Calculated properties

SrB₂Se₄ (space group R-3, rhombohedral); r²SCAN+rVV10; B-site V_zz 2.34 ×10²¹ V/m²; η_Q(B) 0.20; magnitude of C_Q(B) 2.30 MHz; maximum boron nuclear quadrupole resonance (NQR) frequency 1.16 MHz
Sc₄NS₃ (space group Cmmm, orthorhombic), constrained to the Sc₄BS₃ lattice; r²SCAN; DOS within ~0.2 eV of E_F 0.402 states/eV per atom
Cs₂SiAsP (space group Ima2, orthorhombic); GGA-PBEsol; hole effective mass m_h* harmonically averaged over directions 0.688 m₀; isotropic shear modulus μ (Hill approximation) 8.25 GPa; Hill-averaged Young's modulus 21.53 GPa; highest Γ-point phonon frequency of the simulation cell 458.5 cm⁻¹; E_mix (ref. Cs₂SiP₂ and Cs₂SiAs₂, both Ibam) 2.384 meV atom⁻¹; Poisson's ratio from the Hill-averaged bulk and shear moduli 0.304
SrNiIrSn₂ (space group I-4m2, tetragonal); r²SCAN; volume per atom 22 Å^3/atom